{"formula": "Ga₂AgAsSe₂", "sg": "I4̄m2, tetragonal", "xc": "HSE06 hybrid DFT", "high-frequency relative permittivity": 8.10, "index of refraction": 2.85, "birefringence": 0.036, "sub-bandgap reflectance": 0.230, "optical polarizability [Å³ per formula unit]": 24.0}
{"formula": "cerussite (PbCO3)", "sg": "Pnma", "xc": "HSE06 hybrid DFT", "high-frequency relative permittivity": 3.67, "index of refraction": 1.92, "birefringence": 0.246, "sub-bandgap reflectance": 0.099, "optical polarizability [Å³ per formula unit]": 7.58, "measured": "refractive index = 2.08 (cerussite, at 589 nm), size of the birefringence = 0.274 (cerussite, single crystal, at 589 nm)"}
{"formula": "SrZnOTe", "sg": "P63mc", "xc": "r2SCAN meta-GGA", "high-frequency relative permittivity": 5.45, "ionic contribution to the dielectric constant": 5.47, "index of refraction": 2.33, "birefringence": 0.306, "sub-bandgap reflectance": 0.160, "optical polarizability [Å³ per formula unit]": 13.4}
{"formula": "NASICON-type KZr₂As₃O₁₂", "xc": "HSE06 hybrid DFT", "high-frequency relative permittivity": 2.85, "index of refraction": 1.69, "birefringence": 0.010, "sub-bandgap reflectance": 0.065, "optical polarizability [Å³ per formula unit]": 26.8}
{"formula": "defect chalcopyrite In₂HgSe₄", "xc": "HSE06 hybrid DFT", "high-frequency relative permittivity": 7.20, "index of refraction": 2.68, "birefringence": 0.019, "sub-bandgap reflectance": 0.209, "optical polarizability [Å³ per formula unit]": 32.2}
{"formula": "NiCuO₂", "sg": "C2/m, monoclinic", "xc": "HSE06 hybrid DFT", "high-frequency relative permittivity": 5.46, "index of refraction": 2.34, "birefringence": 0.351, "sub-bandgap reflectance": 0.160, "optical polarizability [Å³ per formula unit]": 5.49}
{"formula": "alpha-BeSO₄", "xc": "r2SCAN meta-GGA", "high-frequency relative permittivity": 2.34, "ionic contribution to the dielectric constant": 1.91, "index of refraction": 1.53, "birefringence": 0.007, "sub-bandgap reflectance": 0.044, "optical polarizability [Å³ per formula unit]": 5.15}
{"formula": "K₂CuC₂O₆", "sg": "Fdd2, orthorhombic", "xc": "HSE06 hybrid DFT", "high-frequency relative permittivity": 2.47, "index of refraction": 1.57, "birefringence": 0.173, "sub-bandgap reflectance": 0.049, "optical polarizability [Å³ per formula unit]": 12.1}
{"formula": "RbEu3F10", "sg": "Fm-3m", "xc": "r2SCAN and HSE06", "high-frequency relative permittivity": 2.38, "ionic contribution to the dielectric constant": 7.08, "index of refraction": 1.54, "birefringence": 0.000, "sub-bandgap reflectance": 0.046, "optical polarizability [Å³ per formula unit]": 15.6}
{"formula": "Al₄La₂O₉", "sg": "Pbam, orthorhombic", "xc": "r2SCAN meta-GGA", "remark": "has imaginary modes", "high-frequency relative permittivity": 3.54, "index of refraction": 1.88, "birefringence": 0.081, "sub-bandgap reflectance": 0.094, "optical polarizability [Å³ per formula unit]": 19.9, "highest polar longitudinal optical phonon frequency [1/cm]": 980}
{"formula": "Ba2CaIrO6", "sg": "Fm-3m", "xc": "HSE06 hybrid DFT", "high-frequency relative permittivity": 4.88, "index of refraction": 2.21, "birefringence": 0.000, "sub-bandgap reflectance": 0.142, "optical polarizability [Å³ per formula unit]": 19.7}
{"formula": "GaNaCl₄", "sg": "P2₁2₁2₁, orthorhombic", "xc": "HSE06 hybrid DFT", "high-frequency relative permittivity": 2.65, "index of refraction": 1.63, "birefringence": 0.011, "sub-bandgap reflectance": 0.057, "optical polarizability [Å³ per formula unit]": 12.6}
{"formula": "Ba2FeO3F", "sg": "P4/nmm", "xc": "HSE06 hybrid DFT", "high-frequency relative permittivity": 3.84, "index of refraction": 1.96, "birefringence": 0.149, "sub-bandgap reflectance": 0.105, "optical polarizability [Å³ per formula unit]": 12.9}
{"formula": "CsVO₅Se", "sg": "P2₁, monoclinic", "xc": "HSE06 hybrid DFT", "high-frequency relative permittivity": 2.97, "index of refraction": 1.72, "birefringence": 0.047, "sub-bandgap reflectance": 0.070, "optical polarizability [Å³ per formula unit]": 14.0}
{"formula": "double perovskite CrSr₂SbO₆", "sg": "C2/m, monoclinic", "xc": "HSE06 hybrid DFT", "high-frequency relative permittivity": 4.03, "index of refraction": 2.01, "birefringence": 0.012, "sub-bandgap reflectance": 0.112, "optical polarizability [Å³ per formula unit]": 14.7}
{"formula": "FeCuSr₂O₃S", "sg": "P4/nmm, tetragonal", "xc": "r2SCAN and PBEsol+U", "high-frequency relative permittivity": 6.32, "ionic contribution to the dielectric constant": 11.7, "index of refraction": 2.51, "birefringence": 0.218, "sub-bandgap reflectance": 0.185, "optical polarizability [Å³ per formula unit]": 18.1}
{"formula": "Ba₄KSb₃O", "sg": "I4/mcm, tetragonal", "xc": "HSE06 hybrid DFT", "high-frequency relative permittivity": 6.75, "index of refraction": 2.60, "birefringence": 0.029, "sub-bandgap reflectance": 0.197, "optical polarizability [Å³ per formula unit]": 50.7}
{"formula": "CrAg₃O₄Cl", "sg": "P4/nmm, tetragonal", "xc": "HSE06 hybrid DFT", "high-frequency relative permittivity": 4.67, "index of refraction": 2.16, "birefringence": 0.032, "sub-bandgap reflectance": 0.135, "optical polarizability [Å³ per formula unit]": 18.7}
{"formula": "PbC₁₀N₂H₈Br₂", "sg": "C2/m, monoclinic", "xc": "r2SCAN and r2SCAN+rVV10", "high-frequency relative permittivity": 3.45, "ionic contribution to the dielectric constant": 2.90, "index of refraction": 1.86, "birefringence": 0.237, "sub-bandgap reflectance": 0.090, "optical polarizability [Å³ per formula unit]": 32.9}
{"formula": "NiBiSr₂O₆", "sg": "I4/m, tetragonal", "xc": "PBEsol+U", "high-frequency relative permittivity": 11.6, "ionic contribution to the dielectric constant": 13.3, "index of refraction": 3.41, "birefringence": 0.555, "sub-bandgap reflectance": 0.298, "optical polarizability [Å³ per formula unit]": 24.0}
{"formula": "TiCrLaCaO₆", "sg": "Pc, monoclinic", "xc": "HSE06 hybrid DFT", "high-frequency relative permittivity": 4.95, "index of refraction": 2.23, "birefringence": 0.009, "sub-bandgap reflectance": 0.144, "optical polarizability [Å³ per formula unit]": 15.6}
{"formula": "AcCl₃", "sg": "P6₃/m, hexagonal", "xc": "r2SCAN and r2SCAN+rVV10", "high-frequency relative permittivity": 3.27, "ionic contribution to the dielectric constant": 4.42, "index of refraction": 1.81, "birefringence": 0.063, "sub-bandgap reflectance": 0.083, "optical polarizability [Å³ per formula unit]": 11.7}
{"formula": "Sc₂Ba₃O₅Te", "sg": "P4/mmm, tetragonal", "xc": "HSE06 hybrid DFT", "high-frequency relative permittivity": 4.67, "index of refraction": 2.16, "birefringence": 0.004, "sub-bandgap reflectance": 0.135, "optical polarizability [Å³ per formula unit]": 27.6}
{"formula": "RbNiC₂N₂Cl", "sg": "I4/mmm, tetragonal", "xc": "r2SCAN and HSE06", "remark": "has imaginary modes", "high-frequency relative permittivity": 2.87, "index of refraction": 1.69, "birefringence": 0.036, "sub-bandgap reflectance": 0.066, "optical polarizability [Å³ per formula unit]": 12.5, "highest polar longitudinal optical phonon frequency [1/cm]": 2208}